First-principles data

VMnGaC (P63mc); PBEsol+DMFT; electronic heat capacity coefficient γ 23.464 mJ/(mol K²)
Au12Cu6Mn (R-3); r2SCAN; energy above hull 27 meV/atom; cohesive energy 3.62 eV/atom; states at Fermi level 0.26 per eV per atom; unenhanced Sommerfeld coefficient 11.8 mJ/(mol K²); density 15.64 g/cm³; formation energy with spin-orbit coupling -0.076 eV/atom
Mn6ZnGeN2 (P4/mmm); r2SCAN, harmonic; vibrational entropy at 298 K by r2SCAN 280 J/(mol K); highest phonon at Γ without the LO shift by r2SCAN 646 cm⁻¹; most imaginary phonon (negative, or 0 if there is none) by r2SCAN 0 cm⁻¹; lowest optical phonon at Γ (negative if imaginary) by r2SCAN 113 cm⁻¹; mean phonon frequency by r2SCAN 244 cm⁻¹; zero-point energy by r2SCAN 45.3 meV per atom
Na3N (Pm-3m); r2SCAN+rVV10; energy above hull 260 meV/atom; cohesive energy 1.86 eV/atom; states at Fermi level 0.11 per eV per atom; unenhanced Sommerfeld coefficient 1.04 mJ/(mol K²); density 1.33 g/cm³
NiCo2Te6 (P-31m); r2SCAN+rVV10; energy above hull 5 meV/atom; cohesive energy 3.53 eV/atom; states at Fermi level 0.39 per eV per atom; unenhanced Sommerfeld coefficient 8.19 mJ/(mol K²); density 7.71 g/cm³; formation energy with spin-orbit coupling -0.209 eV/atom
PdCaS2O (Cmcm), on the lattice of SrPdS2O; PBEsol+DMFT; electronic heat capacity coefficient γ 7.675 mJ/(mol K²)
Al5PtNiCo2Ru (Amm2); PBEsol+DMFT; electronic heat capacity coefficient γ 16.63 mJ/(mol K²)
amorphous Ga91Mg9 oxide; r2SCAN+rVV10 (remark: a learned potential made the glass); vibrational entropy at 300 K 2.25 k_B per atom; zero-point energy 71.5 meV/atom